Computed values

HfSSe on CdI2 by r2SCAN+rVV10 → binding energy per unit area 11.37 meV/Å^2, vertical distance between the layers 3.63 Å, interface dipole barrier 0.096 eV
monolayer MoS<sub>2</sub> stacked on monolayer MoTeSe by r2SCAN+rVV10 → binding energy per unit area 17.60 meV/Å^2, vertical distance between the layers 3.422 Å, interface dipole barrier 0.019 eV
MoSe2 on In2Se3-down by r2SCAN+rVV10 → binding energy per unit area 14.45 meV/Å^2, vertical distance between the layers 3.512 Å, interface dipole barrier 0.019 eV
WTe2 on WSeTe by r2SCAN+rVV10 → binding energy per unit area 17.43 meV/Å^2, vertical distance between the layers 3.923 Å, interface dipole barrier 0.036 eV
monolayer TeO<sub>2</sub> stacked on monolayer MgAl<sub>2</sub>Se<sub>4</sub> by r2SCAN+rVV10 → binding energy per unit area 12.98 meV/Å^2, vertical distance between the layers 3.236 Å, interface dipole barrier 0.041 eV
ZrS3 on Bi2Te3 by r2SCAN+rVV10 → binding energy per unit area 14.9 meV/Å^2, vertical distance between the layers 3.51 Å, interface dipole barrier -0.00879 eV
In2Se3-oct on SnSe2 by r2SCAN+rVV10 → binding energy per unit area 12.4 meV/Å^2, vertical distance between the layers 3.52 Å, interface dipole barrier 0.0384 eV
ZrS2 on InSe by r2SCAN+rVV10 → binding energy per unit area 12.8 meV/Å^2, vertical distance between the layers 3.35 Å, interface dipole barrier 0.0999 eV